Eu₈(CN)(CN₂)₃I₉ (space group P3m1), 151Eu Mössbauer parameters by r2SCAN+rVV10 => average Mössbauer isomer shift (IS) referenced to EuF₃ -13.1 mm/s